| Compound | Space group | Method | Unit cell volume [Å³] | Number of atoms in the cell |
|---|---|---|---|---|
| GaAl3P2As2 | Amm2 | MS-PBEl | 352.0 | 16 |